Simulation summary

Rh4NiY [Cmmm, No. 65] by DFT (PBE) -> unit cell volume 197.5 Å³, number of atoms in the cell 12, volume per atom 16.46 Å³
SnGe3C10 [R3m, No. 160] by DFT (r2SCAN) -> unit cell volume (hexagonal axes) 409.2 Å³, number of formula units Z 3
Sn2KAsBr2 [P-6m2, No. 187] by DFT (r2SCAN) -> unit cell volume 187.1 Å³, number of formula units Z 1
RhSrO6I [P312, No. 149] by MACE-MPA-0 (machine-learned potential) -> unit cell volume (Z = 1) 133.0 Å³
OsSeS [P2_13, No. 198] by DFT (PBE) -> unit cell volume 198.8 Å³, number of formula units Z 4
Li2SbNbO6 [R-3] by vdW-DF-C09 -> unit cell volume (hexagonal axes) 321.1 Å³, number of atoms in the cell 30
NiMnAs [Pnma, No. 62] by r2SCAN+rVV10 -> unit cell volume 164.2 Å³, number of atoms in the cell 12
Al2In2N3As [Cm, No. 8] by PET-MAD-S 1.6 (machine-learned potential) -> unit cell volume 248.3 Å³, number of formula units Z 2
B1 cadmium(II) selenide by PET-OMAD-S (machine-learned potential) -> unit cell volume (Z = 4) 178.5 Å³
VCrRbO3F3 [Cc, No. 9] by r2SCAN+U -> unit cell volume (Z = 4) 504.7 Å³
Th2Ag2Zn15 [R-3m] by DFT (r2SCAN) -> unit cell volume (hexagonal axes) 928.0 Å³, number of formula units Z 3
Co4As3PSeS3 [R3] by DFT (r2SCAN) -> unit cell volume (hexagonal axes, Z = 3) 517.8 Å³
Cs2BrI [P4/mmm, No. 123] by DFT (r2SCAN) -> unit cell volume 178.8 Å³, number of formula units Z 1
ordered Cd0.2Hg0.8Se0.4Te0.6 [I-4m2, No. 119] by AM05 -> unit cell volume (20 atoms) 657.0 Å³
cubic zinc(II) sulfide by DFT (PBEsol) -> unit cell volume (8 atoms) 153.8 Å³, volume per atom 19.22 Å³
SnAg6Sb [P4/mmm, No. 123] by PET-OMAD-S (machine-learned potential) -> unit cell volume (Z = 1) 146.8 Å³
Na5RbAs2 [P3m1, No. 156] by DFT (PBEsol) -> unit cell volume 225.3 Å³, number of formula units Z 1
NiTaAs [P6_3/mmc, No. 194] by PET-OMat-S (machine-learned potential) -> unit cell volume (6 atoms) 88.89 Å³
SnGaAu4Sb2 [I4/mmm, No. 139] by DFT (r2SCAN) -> unit cell volume (16 atoms) 356.6 Å³
KCs5S6 [Amm2, No. 38] by PET-OMAD-S (machine-learned potential) -> unit cell volume (24 atoms) 874.7 Å³
NpCaS3 [Pnma, No. 62] by DFT (r2SCAN) -> unit cell volume 457.0 Å³, number of atoms in the cell 20
Ti [P6/mmm] by DFT (PBE) -> unit cell volume (3 atoms) 51.32 Å³
TcRb2OF4 [Cmc2_1, No. 36] by DFT (r2SCAN) -> unit cell volume 642.2 Å³, number of formula units Z 4
NiPtSi2 [Pmc2_1, No. 26] by MACE-MPA-0 (machine-learned potential) -> unit cell volume (Z = 2) 109.7 Å³
AlGa3PSb3 [Pmm2, No. 25] by hybrid DFT (HSE06) -> unit cell volume 213.1 Å³, number of formula units Z 1
Zn3Hg2MgTe6 [Pmm2, No. 25] by hybrid DFT (HSE06) -> unit cell volume 381.9 Å³, number of formula units Z 1, volume per atom 31.82 Å³
TiGeVO6 [P42nm] by r2SCAN+U -> unit cell volume 177.7 Å³, number of atoms in the cell 18
WO3 [P2/c] by DFT (r2SCAN) -> unit cell volume (48 atoms) 1031 Å³
PtGeP [P2_1/c, No. 14] by DFT (r2SCAN) -> unit cell volume (Z = 4) 204.5 Å³
GaP3O9 [P-6c2] by DFT (r2SCAN) -> unit cell volume 349.4 Å³, number of formula units Z 2
InSc2BN4 [Cmmm, No. 65] by SevenNet-0 (machine-learned potential) -> unit cell volume 171.2 Å³, number of atoms in the cell 16
AlInCu2O4 [P-3m1, No. 164] by PBE+U -> unit cell volume 98.59 Å³, number of formula units Z 1